Simulation summary

Zr<sub>2</sub>Ni (space group Pnma) was studied in r2SCAN, where its Zr–Ni nearest-neighbor distance equals 2.54 Å.

Within PBE0, the complex formed by an interstitial H atom and an O self-interstitial in cubic In<sub>2</sub>O<sub>3</sub> is found to have a binding energy of the complex (positive means attraction) for H<sub>i</sub>[+] + O<sub>i</sub>[0] → (H<sub>i</sub>-O<sub>i</sub>)[+] of 0.15 eV.

Within r2SCAN, GdMgPd (space group P-62m) is found to have a Drude plasma energy ħΩ_p of 3.30 eV, a v<sub>F</sub>,rms of 3.70 ×10⁵ m/s, a ρ·λ of 18.5 ×10⁻¹⁶ Ω m², a plasma frequency along the direction where it is lowest of 2.81 eV, a maximum plasma frequency of 4.12 eV and a ρλ product along the best axis of 12.2 ×10⁻¹⁶ Ω m².

Ta<sub>6</sub>WMo<sub>5</sub> (space group Immm) was studied in r2SCAN, where its interband imaginary permittivity ε″ at 3 eV equals 19 and its interband imaginary permittivity ε″ at 5 eV equals 19.

Sn<sub>2</sub>P<sub>2</sub>O<sub>7</sub> (space group P-1) was studied in r2SCAN+rVV10, where its elastic stiffness constant C<sub>45</sub> equals -10.1 GPa, its elastic stiffness constant C<sub>46</sub> equals -0.3 GPa and its elastic stiffness constant C<sub>56</sub> equals -6.8 GPa.

GaAl<sub>2</sub>BP<sub>4</sub> (space group R3m) ((0001)-plane biaxial strain: +2.4%) was studied in r2SCAN, where its lowest Γ-point phonon frequency excluding acoustic modes (imaginary reported as negative) equals 80.97 cm⁻¹.

Measurements on PdP2 (C2/c) find a band gap of 0.65 eV. Within PBEsol, PdP2 (space group C2/c) is found to have a theoretical band gap of 0.20 eV.

CaGa<sub>2</sub>SiN<sub>4</sub> (space group I-42m) was studied in r2SCAN+D3(BJ), where its ε<sub>s</sub> equals 11.2.